DFT results

* tetragonal In₂CuAgSe₄ (space group I-4), (110) facet, Se termination above AgIn and, on the other side, CuInSe₂ termination above Se: r²SCAN+rVV10 average surface energy 0.50 J m⁻², mean tensile surface stress τ (in-plane average) 0.5 N/m
* rhombohedral Ag₂Sr₃ (space group R-3), (0001) facet, Sr termination above 3 Sr and, on the other side, 3 Sr termination above 3 Ag: r²SCAN average surface energy 0.50 J m⁻², mean tensile surface stress τ (in-plane average) 0.4 N/m
* Sc3Zn3O (space group Fd-3m), (100) surface, ending in half a plane of Sc over Sc: r²SCAN average surface energy 1.75 J m⁻², mean tensile surface stress τ (in-plane average) 1.0 N/m
* spinel Zr₂CuS₄, (100) facet, a half-occupied layer of Cu termination above Zr₂S₄: r²SCAN average surface energy 0.65 J m⁻², mean tensile surface stress τ (in-plane average) 0.2 N/m
* BaMg3Ge2 (space group C2/m), (001) surface, ending in Mg over Ge and, on the other side, ending in Mg over Ba: r²SCAN average surface energy 0.83 J m⁻², mean tensile surface stress τ (in-plane average) 0.8 N/m
* CoPt3 (space group Pm-3m), (100) surface, ending in CoPt over 2 Pt and, on the other side, ending in 2 Pt over CoPt: r²SCAN average surface energy 2.17 J m⁻², mean tensile surface stress τ (in-plane average) 2.7 N/m
* CaIn2O4 (space group Fd-3m), (100) surface, ending in half a plane of Ca over 2 O: r²SCAN average surface energy 1.05 J m⁻², offset of occupied surface levels above the VB edge 0.31 eV, mean tensile surface stress τ (in-plane average) 1.5 N/m
* tetragonal Bi₂Pt₄Ti₃Sb₂ (space group I-42m), (110) facet, TiPt₂Sb₂ termination above Pt and, on the other side, Pt termination above Ti₂Bi₂: r²SCAN average surface energy 1.36 J m⁻², mean tensile surface stress τ (in-plane average) 1.7 N/m
* tetragonal AuI (aurous iodide) (space group P4₂/ncm), (100) facet, a half-occupied layer of Au termination above I: r²SCAN+rVV10 average surface energy 0.30 J m⁻², mean tensile surface stress τ (in-plane average) -0.4 N/m
* CoNi7 (space group P-6m2), (10-10) surface, ending in 2 Ni over 2 Ni and 2 Ni and, on the other side, ending in CoNi over 2 Ni: r²SCAN average surface energy 2.19 J m⁻², mean tensile surface stress τ (in-plane average) 1.7 N/m
* tetragonal Ga₂Rh₄MnMg (space group P4/mmm), (101) facet, MgMn termination above 2 Rh and, on the other side, 2 Rh termination above 2 Ga: r²SCAN average surface energy 2.22 J m⁻², mean tensile surface stress τ (in-plane average) 2.4 N/m
* cubic InCu₄Gd (space group F-43m), (110) facet, 2 Cu termination above GdCu₂In and, on the other side, GdCu₂In termination above 2 Cu: r²SCAN average surface energy 1.55 J m⁻², mean tensile surface stress τ (in-plane average) 1.3 N/m
* rhombohedral bismuth iron oxide, (10-11) facet, O termination above Fe and, on the other side, O termination above Bi: r²SCAN+U average surface energy 1.09 J m⁻², mean tensile surface stress τ (in-plane average) 0.0 N/m
* monoclinic Fe₇Ca₂O₁₁ (space group C2/m), (001) facet, O termination above Fe and, on the other side, CaO termination above O and Fe: r²SCAN average surface energy 1.27 J m⁻², mean tensile surface stress τ (in-plane average) -0.5 N/m
* tetragonal Ga₄Ce₃Cl (space group I4/mcm), (110) facet, Ce termination above 2 Ga and, on the other side, Ce₂Cl₂ termination above Ce: r²SCAN average surface energy 1.04 J m⁻², mean tensile surface stress τ (in-plane average) 0.2 N/m
* tetragonal Sn₂AlLa₉ (space group P4/mmm), (001) facet, 2 La termination above LaSn, 2 La and LaAl and, on the other side, LaSn termination above 2 La and LaAl: r²SCAN average surface energy 0.79 J m⁻², mean tensile surface stress τ (in-plane average) 1.4 N/m
* Y2Mn2Si2C (space group C2/m), (100) surface, ending in half a plane of Y over C and, on the other side, ending in half a plane of Y over Si: r²SCAN average surface energy 1.95 J m⁻², mean tensile surface stress τ (in-plane average) 0.6 N/m
* cubic InCu₄Ca (space group F-43m), (110) facet, 2 Cu termination above CaCu₂In and, on the other side, CaCu₂In termination above 2 Cu: r²SCAN average surface energy 1.27 J m⁻², mean tensile surface stress τ (in-plane average) 0.7 N/m
* monoclinic GaAgSeS (space group Cc), (110) facet, Ag termination above Se and, on the other side, Se termination above Ga: r²SCAN average surface energy 0.39 J m⁻², mean tensile surface stress τ (in-plane average) 0.1 N/m
* Pt5GaP (space group P4/mmm), (101) surface, ending in Pt over Pt and GaP and, on the other side, ending in Pt over Pt and Pt: r²SCAN average surface energy 1.72 J m⁻², mean tensile surface stress τ (in-plane average) 1.5 N/m
* rhombohedral Ni₃Yb (space group R-3m), (0001) facet, Ni termination above Yb and, on the other side, Yb termination above 3 Ni: r²SCAN average surface energy 1.64 J m⁻², mean tensile surface stress τ (in-plane average) 2.8 N/m
* hexagonal La₅Sb₃Br (space group P6₃/mcm), (0001) facet, 2 La (out of La₂Br) termination above La₃Sb₃ and, on the other side, Br (out of La₂Br) termination above La₃Sb₃: r²SCAN+rVV10 average surface energy 0.94 J m⁻², mean tensile surface stress τ (in-plane average) 0.8 N/m
* tetragonal Rh₂HfY (space group P4/mmm), (100) facet, 2 Rh termination above YHf and, on the other side, YHf termination above 2 Rh: r²SCAN average surface energy 2.08 J m⁻², mean tensile surface stress τ (in-plane average) -0.4 N/m